compound	symmetry	theory	V/N [Å³/atom]
Ir₃Re	P6₃/mmc	optB86b-vdW	14.4